DFT results

With r2SCAN, we obtain for Sr2Pt3O9 (I23) a rms displacement along one axis at 298 K (Sr) of 0.100 Å, a rms displacement along one axis at 298 K (Pt) of 0.060 Å and a rms displacement along one axis at 298 K (O) of 0.081 Å. Calculations on NaSn(C2O4)F·H2O (P-1) with r2SCAN+rVV10 yield a rms displacement along one axis at 298 K (Na) of 0.155 Å, a rms displacement along one axis at 298 K (Sn) of 0.141 Å, a rms displacement along one axis at 298 K (H) of 0.202 Å, a rms displacement along one axis at 298 K (C) of 0.137 Å, a rms displacement along one axis at 298 K (O) of 0.160 Å and a rms displacement along one axis at 298 K (F) of 0.151 Å. With r2SCAN, we obtain for Sr3Ga3SbSi2O14 (P321) a rms displacement along one axis at 298 K (Sr) of 0.086 Å, a rms displacement along one axis at 298 K (Ga) of 0.073 Å, a rms displacement along one axis at 298 K (Sb) of 0.065 Å, a rms displacement along one axis at 298 K (Si) of 0.072 Å and a rms displacement along one axis at 298 K (O) of 0.096 Å. Calculations on Li4Ca3Si2N6 (C2/m) with r2SCAN yield a rms displacement along one axis at 298 K (Li) of 0.100 Å, a rms displacement along one axis at 298 K (Ca) of 0.093 Å, a rms displacement along one axis at 298 K (Si) of 0.059 Å and a rms displacement along one axis at 298 K (N) of 0.075 Å. With r2SCAN, we obtain for Ca3SeS2 (P-3m1) a rms displacement along one axis at 298 K (Ca) of 0.091 Å, a rms displacement along one axis at 298 K (Se) of 0.086 Å and a rms displacement along one axis at 298 K (S) of 0.088 Å. Calculations on Ca2AuBi (Fm-3m) with r2SCAN+rVV10 yield a rms displacement along one axis at 298 K (Ca) of 0.117 Å, a rms displacement along one axis at 298 K (Au) of 0.198 Å and a rms displacement along one axis at 298 K (Bi) of 0.110 Å. With r2SCAN+rVV10, we obtain for ordered W0.5Mo0.5S2 (P-6m2) a rms displacement along one axis at 298 K (W) of 0.062 Å, a rms displacement along one axis at 298 K (Mo) of 0.064 Å and a rms displacement along one axis at 298 K (S) of 0.074 Å. With r2SCAN, we obtain for NaS2 (sodium tetrasulfide) (I-42d) a rms displacement along one axis at 298 K (Na) of 0.184 Å and a rms displacement along one axis at 298 K (S) of 0.154 Å. Calculations on Cs2La2PaSe6 (C2/m) with r2SCAN+rVV10 yield a rms displacement along one axis at 298 K (Cs) of 0.159 Å, a rms displacement along one axis at 298 K (La) of 0.110 Å, a rms displacement along one axis at 298 K (Pa) of 0.100 Å and a rms displacement along one axis at 298 K (Se) of 0.115 Å. Calculations on Eu2PI (R-3m) with r2SCAN+rVV10 yield a rms displacement along one axis at 298 K (Eu) of 0.101 Å, a rms displacement along one axis at 298 K (P) of 0.099 Å and a rms displacement along one axis at 298 K (I) of 0.113 Å. With r2SCAN, we obtain for BP3N6 (P2_1/c) a rms displacement along one axis at 298 K (B) of 0.056 Å, a rms displacement along one axis at 298 K (P) of 0.049 Å and a rms displacement along one axis at 298 K (N) of 0.062 Å. Calculations on LiTl2CuSe4 (I-4) with r2SCAN+rVV10 yield a rms displacement along one axis at 298 K (Li) of 0.156 Å, a rms displacement along one axis at 298 K (Tl) of 0.138 Å, a rms displacement along one axis at 298 K (Cu) of 0.146 Å and a rms displacement along one axis at 298 K (Se) of 0.126 Å. With r2SCAN, we obtain for epsilon-NiIn (P6/mmm) a rms displacement along one axis at 298 K (Ni) of 0.078 Å and a rms displacement along one axis at 298 K (In) of 0.087 Å. Calculations on alpha-zinc pyrovanadate with r2SCAN yield a rms displacement along one axis at 298 K (Zn) of 0.095 Å, a rms displacement along one axis at 298 K (V) of 0.089 Å and a rms displacement along one axis at 298 K (O) of 0.122 Å. With r2SCAN, we obtain for Cu2MgSn3S8 (R-3m) a rms displacement along one axis at 298 K (Cu) of 0.140 Å, a rms displacement along one axis at 298 K (Mg) of 0.100 Å, a rms displacement along one axis at 298 K (Sn) of 0.088 Å and a rms displacement along one axis at 298 K (S) of 0.086 Å. Calculations on IrSe2F (C2/m) with r2SCAN yield a rms displacement along one axis at 298 K (Ir) of 0.073 Å, a rms displacement along one axis at 298 K (Se) of 0.084 Å and a rms displacement along one axis at 298 K (F) of 0.108 Å.